Task: estimate the MACE-MPA-0 (machine-learned potential) result for In2GaAl4PAs6 (Cm, No. 8).
Answer: cell volume V (28 atoms) 688.8 Å³

Task: estimate the r2SCAN meta-GGA result for V2MnSi2 (P4/mbm, No. 127).
Answer: cell volume V 129.6 Å³, number of atoms in the cell 10 and volume per atom 12.96 Å³